PBE predicts that SnBaO3 in Imma (starting from the orthorhombic Pnma phase) (remark: doubtful: it includes the strain energy of another functional's geometry) has a total energy with respect to the Imma structure of -0.03 meV/atom.